Calculated properties

Ti6Co16Si7 (Fm-3m), (110) face, top layer 2 Co, then 2 Ti and, on the other side, top layer Ti2Co8Si3, then 2 Co by r²SCAN -> averaged surface energy E_surf 2.36 J/m², mean tensile surface stress averaged over in-plane directions 1.9 N/m
Cu2HgSiSe2S2 (Fmm2), (111) face, top layer a half-occupied layer of Hg, then S and, on the other side, top layer a half-occupied layer of Hg, then Se by r²SCAN -> averaged surface energy E_surf 0.40 J/m², mean tensile surface stress averaged over in-plane directions -0.2 N/m
La5RuSn2 (Pbam), (110) face, top layer Sn, then 2 La and, on the other side, top layer La, then La and Sn by r²SCAN -> averaged surface energy E_surf 0.90 J/m², mean tensile surface stress averaged over in-plane directions 0.9 N/m
NiCr3(SO4)6 (R3), (0001) face, top layer Cr, then 3 O and, on the other side, top layer Ni, then 3 O by r²SCAN -> averaged surface energy E_surf 0.95 J/m², mean tensile surface stress averaged over in-plane directions -0.4 N/m
HfTiN (Cmmm), (110) surface, ending in half a plane of Ti over N and, on the other side, ending in half a plane of Ti over Hf by r²SCAN -> averaged surface energy E_surf 2.68 J/m², mean tensile surface stress averaged over in-plane directions 2.2 N/m
TmMgGa (P-62m), (0001) face, top layer Tm3Ga, then Mg3Ga2 and, on the other side, top layer Mg3Ga2, then Tm3Ga by r²SCAN -> averaged surface energy E_surf 1.47 J/m², mean tensile surface stress averaged over in-plane directions 0.0 N/m
Nb6InSb (Pm-3), (110) surface, ending in half a plane of InSb over 2 Nb by r²SCAN -> averaged surface energy E_surf 2.10 J/m², mean tensile surface stress averaged over in-plane directions 3.4 N/m
HfNiCuSi2 (I-4m2), (103) face, top layer Ni, then Si and, on the other side, top layer Cu, then Si by r²SCAN -> averaged surface energy E_surf 1.70 J/m², mean tensile surface stress averaged over in-plane directions 1.4 N/m
ErPt2Si2 (I4/mmm), (001) face, top layer Er, then Si and, on the other side, top layer Si, then 2 Pt by r²SCAN -> averaged surface energy E_surf 1.73 J/m², mean tensile surface stress averaged over in-plane directions 0.1 N/m
TaRuRhZn (F-43m), (111) face, top layer Ru, then Ta and, on the other side, top layer Zn, then Rh by r²SCAN -> averaged surface energy E_surf 2.98 J/m², mean tensile surface stress averaged over in-plane directions 2.4 N/m
YZr2N3 (I4/mmm), (101) surface, ending in Y over N and, on the other side, ending in N over Zr, N and Zr by r²SCAN -> averaged surface energy E_surf 2.49 J/m², mean tensile surface stress averaged over in-plane directions 0.9 N/m
La3In4Ge (I4/mcm), (110) face, top layer a half-occupied layer of In, then La and, on the other side, top layer a half-occupied layer of In, then La2In4 by r²SCAN -> averaged surface energy E_surf 0.93 J/m², mean tensile surface stress averaged over in-plane directions 0.7 N/m
La2AuGaAl6 (P4mm), (001) face, top layer Ga, then 2 Al and, on the other side, top layer La, then Al by r²SCAN -> averaged surface energy E_surf 1.25 J/m², mean tensile surface stress averaged over in-plane directions 0.4 N/m
Ca2Pt2Ag (Immm), (011) surface, ending in Ag over Pt and, on the other side, ending in Pt over Ca by r²SCAN -> averaged surface energy E_surf 1.08 J/m², mean tensile surface stress averaged over in-plane directions 0.8 N/m
Mg2SnSiAs4 (I-4), (001) surface, ending in half a plane of MgSn over 2 As by r2SCAN+rVV10 -> averaged surface energy E_surf 0.95 J/m², E_SS − E_V (filled surface states) 0.39 eV, lowest empty surface level below the bottom of the conduction band 0.27 eV, mean tensile surface stress averaged over in-plane directions 1.1 N/m
Pb3SnTe4 (Pm-3m), (100) face, top layer PbSnTe2, then Pb2Te2 and, on the other side, top layer Pb2Te2, then PbSnTe2 by r2SCAN+rVV10 -> averaged surface energy E_surf 0.34 J/m², mean tensile surface stress averaged over in-plane directions 0.0 N/m